Computed values

## C₅H₆OS₂ (space group Pna2₁, orthorhombic)
r²SCAN+rVV10 results
nearest neighbours (C–H): 1.08 Å
nearest neighbours (C–O): 1.24 Å
nearest neighbours (C–C): 1.37 Å
nearest neighbours (C–S): 1.72 Å

## ordered LiMg₀.₅Hg₁.₅ (space group P4/mmm, tetragonal)
r2SCAN results
states at the Fermi level: 0.27 per eV per atom

## Mg₄IrAg (space group C2/m, monoclinic), 193Ir Mössbauer spectrum
r2SCAN results
isomer shift against Ir metal (Ir): -0.06 mm/s

## Cs₂SiTeS₂ (space group C2/m, monoclinic)
r²SCAN+rVV10 results
electrons per atom (filled shells, Cs 5p): 6.0
band centre from the valence band top (filled shells, Cs 5p): -8.08 eV
electrons per atom (filled shells, Si 3p): 2.3
electrons per atom (filled shells, Te 5s): 1.8
band centre from the valence band top (filled shells, Te 5s): -9.78 eV
electrons per atom (filled shells, Te 5p): 4.9

## Y2MgSnC (space group P4/mmm)
r2SCAN results
remark: metallic, and in good metals electrons carry most of the heat
bulk over shear modulus: 1.20
longitudinal sound speed: 5.88 km/s
transverse sound speed: 3.69 km/s
mean sound speed: 4.06 km/s
Debye temperature: 435 K
minimum lattice thermal conductivity: 0.96 W/(m K)

## DyPS₄ (space group I4₁/acd, tetragonal), (101) surface plane, terminated by 3 S over Dy₂S₂, from the bulk band edges
r2SCAN results
remark: 4f levels left out
surface ionization energy: 6.26 eV

## Mg₂Pd₃ (space group C2/m, monoclinic)
r2SCAN results
states at the Fermi level: 0.26 per eV per atom

## TiOBr (space group Pmmn), at 300 K
r²SCAN+U+rVV10 results
median speed (heat carriers along the best direction): 2.6 km/s
median lifetime (heat carriers along the best direction): 6.7 ps